[PBEsol] D03 Fe3Ge, -2.4% uniaxial strain along [111]: lowest optical phonon frequency at Γ (imaginary shown as negative) = 218.7 cm⁻¹
[r2SCAN] VNbGe4 (C2/m): lowest optical phonon frequency at Γ (imaginary shown as negative) = 128.8 cm⁻¹